Computed values

DFT-PBEsol predicts that Ti3HfP2 (I4mm) has a cell volume V of 180.0 Å³ and a number of formula units Z of 2.